Calculated properties

DFT (r2SCAN) gives VFeBi (space group F-43m) a unit-cell volume of 204.4 Å³ and a number of atoms in the cell of 12.
PET-OMAD-S (machine-learned potential) gives BaSrIrO₄ (space group I4mm) a cell volume of 199.8 Å³ and a number of formula units Z of 2.
PET-OMAD-S (machine-learned potential) predicts that TaRh (space group P4/mmm) has a unit-cell volume of 30.74 Å³ and a number of formula units Z of 1.
DFT (r2SCAN) predicts that TiAl₅ (space group C2/m) has a volume of the conventional unit cell of 192.2 Å³ and a number of formula units Z of 2.
DFT (r2SCAN) predicts that Ra₂PdAmO₆ (space group Fm3̄m) has a unit-cell volume of 604.8 Å³ and a number of formula units Z of 4.
DFT (r2SCAN) predicts that Sr₃Ta₂O₈ (space group C2/c) has a volume of the conventional unit cell of 795.6 Å³, a number of atoms in the cell of 52 and a volume per atom of 15.30 Å³.
DFT (r2SCAN) gives TaV₃B₄ (space group P1̄) a cell volume of 154.0 Å³ and a number of formula units Z of 2.
r2SCANh predicts that V₂Si₄O₁₃ (space group C2) has a unit cell volume of 558.2 Å³ and a number of formula units Z of 2.
SevenNet-l3i5 (machine-learned potential) predicts that MgY₂ScN (space group P4/mmm) has a unit cell volume (Z = 1) of 108.4 Å³.
DFT (PBE) gives Fe₃NiAs₈ (space group P2/m) a unit cell volume (12 atoms) of 187.2 Å³ and a volume per atom of 15.60 Å³.
r2SCAN+D3(BJ) gives bismuth selenoiodide (BiSeI) (space group P6₃mc) a conventional cell volume (6 atoms) of 209.1 Å³.
hybrid DFT (HSE06) predicts that Ga₄Al₂As₅Sb (space group P3m1) has a unit cell volume (12 atoms) of 287.6 Å³ and a volume per atom of 23.97 Å³.
DFT (r2SCAN) gives GeIr₂O₆ (space group Pmma) a conventional cell volume (Z = 4) of 369.0 Å³.
MACE-MPA-0 (machine-learned potential) gives Ta₅Nb₆Pd (space group Immm) a volume of the unit cell (Z = 2) of 432.0 Å³.
GFN1-xTB (tight binding) predicts that ZrTiMo₂S₈ (space group P6̄m2) (remark: doubtful: it relaxed to a cell whose proportions differ from the given one's by over 8%) has a unit-cell volume of 220.6 Å³ and a number of formula units Z of 1.
hybrid DFT (HSE06) gives Hg₃Re₂O₈S₂ (space group C2/c) a cell volume (Z = 4) of 1234 Å³.
PET-MAD-S 1.6 (machine-learned potential) predicts that SrTiBr₆ (space group R3̄m) has a cell volume (hexagonal axes, 24 atoms) of 948.7 Å³ and a volume per atom of 39.53 Å³.
DFT (r2SCAN) gives RuRh3 (space group Pmmm) a unit cell volume of 54.61 Å³, a number of atoms in the cell of 4 and a volume per atom of 13.65 Å³.
DFT (r2SCAN) gives Zr2Co2Au (space group P4/mbm) a unit cell volume of 159.6 Å³ and a number of formula units Z of 2.
SevenNet-l3i5+D3(BJ) (machine-learned potential) predicts that vacancy-ordered double perovskite rubidium hexabromostannate (space group Fm3̄m) has a unit cell volume of 1217 Å³, a number of atoms in the cell of 36 and a volume per atom of 33.80 Å³.
DFT (r2SCAN) gives Fe₃Co₂Ni₇ (space group P2/m) a cell volume V of 130.5 Å³, a number of formula units Z of 1 and a volume per atom of 10.87 Å³.
DFT (r2SCAN) predicts that NbMo2 (space group Fmmm) has a conventional cell volume of 196.0 Å³ and a number of formula units Z of 4.
DFT-LDA gives rock-salt cadmium sulfide a volume of the conventional unit cell (8 atoms) of 151.7 Å³ and a volume per atom of 18.96 Å³.
DFT (PBEsol) gives tungsten digermanide (WGe₂) (space group I4/mmm) a volume of the conventional unit cell (Z = 2) of 89.47 Å³ and a volume per atom of 14.91 Å³.
DFT (r2SCAN) gives PbSb2O6-type strontium metaantimonate a unit cell volume (9 atoms) of 130.9 Å³ and a volume per atom of 14.54 Å³.
DFT (PBEsol) gives Ni4AgCuSn2 (space group P4/mmm) a volume of the unit cell of 107.8 Å³, a number of atoms in the cell of 8 and a volume per atom of 13.47 Å³.
SevenNet-l3i5 (machine-learned potential) predicts that AgPt (space group P4/mmm) has a volume of the unit cell (Z = 1) of 33.60 Å³ and a volume per atom of 16.80 Å³.
DFT (r2SCAN) gives Fe4Co (space group I4/mmm) a volume of the conventional unit cell of 115.4 Å³, a number of formula units Z of 2 and a volume per atom of 11.54 Å³.
r2SCAN+rVV10 predicts that HgTe (space group F-43m) has a cell volume V (Z = 4) of 280.0 Å³ and a volume per atom of 35.00 Å³.
DFT (r2SCAN) predicts that Pr₂Zn₆Ge₃ (space group P6̄2m) has a conventional cell volume of 206.4 Å³, a number of formula units Z of 1 and a volume per atom of 18.76 Å³.
rev-vdW-DF2 predicts that NaPO2F2 (space group P-421m) has a unit cell volume of 196.0 Å³, a number of formula units Z of 2 and a volume per atom of 16.33 Å³.
DFT (r2SCAN) predicts that GaAlTeSSe (space group P1) has a unit cell volume (10 atoms) of 266.0 Å³ and a volume per atom of 26.60 Å³.